DFT results

| compound | space group | case | functional | min. optical phonon freq. at Γ (imag. as negative) [cm⁻¹] |
|---|---|---|---|---|
| Ga4BAs5 | I-4m2, tetragonal | under uniaxial strain of -1% in the [100] direction | HSE | 64.62 |
| LaNi2Ag3 | P6/mmm, hexagonal | - | HSE | 53.97 |